Simulation summary

According to r2SCAN, CsAg2Hg2F7 (I4/mmm) has a real part of the dielectric constant at a wavelength of 633 nm of 3.6 and an imaginary part of the relative permittivity at 633 nm of 0.40.